First-principles data

the study of adsorption in HSE06+D4 (starting from r2SCAN's structures) gives the (112) surface of Cr3B4 (Immm) a HSE06-D4 E_ad of O of -1.76 eV, a HSE06-D4 E_ad of N of -1.77 eV and an E_ads(N) − E_ads(O) (HSE06+D4) of -0.01 eV.